DFT results

triclinic Li2PaSnCl8 (space group P-1) by r2SCAN+rVV10 -> magnetization 0.036 T